First-principles data

Crystal  Symmetry  Theory  Remark  Result
Li5BSe4  #59  DFT (r2SCAN)  -  cell volume (Z = 2) 380.2 Å³; volume per atom 19.01 Å³
CoGeSi  #216  N12  -  cell volume (12 atoms) 160.0 Å³
Mg2SSe  #115  DFT (r2SCAN)  -  cell volume (4 atoms) 97.27 Å³
UAg2Rb2Te4  #12  r²SCAN+rVV10  -  cell volume (18 atoms) 595.6 Å³
BiMgPbH  #129  rSCAN  -  cell volume 186.4 Å³; number of atoms in the cell 8
Ti2In  P63/mmc  DFT-LDA  -  cell volume 103.4 Å³; number of atoms in the cell 6
Sr3GeO  Pnma  DFT (r2SCAN)  -  cell volume 515.6 Å³; number of formula units Z 4
Cs2Fr2Se  #166  DFT (r2SCAN)  -  cell volume (hexagonal axes) 1133 Å³; number of formula units Z 3
Zr4AlSe8  #216  r²SCAN+rVV10  -  cell volume (52 atoms) 1257 Å³
GeCSi6  Pm  PET-OMAD-S (machine-learned potential)  -  cell volume 139.8 Å³; number of atoms in the cell 8; volume per atom 17.48 Å³
TlCsTeSe4  #8  MACE-MPA-0 (machine-learned potential)  -  cell volume 496.2 Å³; number of formula units Z 2; volume per atom 35.44 Å³
Cd3Nb2Sb3P  #160  DFT (PBEsol)  -  cell volume (hexagonal axes) 700.8 Å³; number of atoms in the cell 27; volume per atom 25.95 Å³
Al4SiO8  #12  DFT (PBEsol)  -  cell volume 251.9 Å³; number of atoms in the cell 26
W3N2  #167  MACE-MPA-0 (machine-learned potential)  doubtful: it relaxed to a cell whose proportions differ from the given one's by over 8%  cell volume (hexagonal axes) 339.7 Å³; number of atoms in the cell 30
NiBaS2  #129  vdW-DF2  -  cell volume (8 atoms) 190.2 Å³
Y12Ni6Ag  Im-3  DFT (r2SCAN)  -  cell volume (38 atoms) 913.5 Å³; volume per atom 24.04 Å³
BiTl2SbS4  #12  DFT (PBEsol)  -  cell volume 407.5 Å³; number of formula units Z 2
lonsdaleite Si  -  Tersoff (force field)  -  cell volume 80.14 Å³; number of atoms in the cell 4
hexagonal YAlO3  P63/mmc  B3LYP  -  cell volume (10 atoms) 119.6 Å³
CuNaTe  #129  DFT (r2SCAN)  -  cell volume (Z = 2) 135.2 Å³; volume per atom 22.53 Å³
GaInNSb  #8  vdW-DF-cx  -  cell volume (Z = 4) 329.8 Å³
RuZrAs  #189  r²SCAN+rVV10  -  cell volume 146.5 Å³; number of atoms in the cell 9
SnInNi2Cu4  #74  PET-OMat-S (machine-learned potential)  -  cell volume 442.8 Å³; number of formula units Z 4
HfLa2MgO6  #146  DFT (r2SCAN)  -  cell volume (hexagonal axes, 30 atoms) 389.4 Å³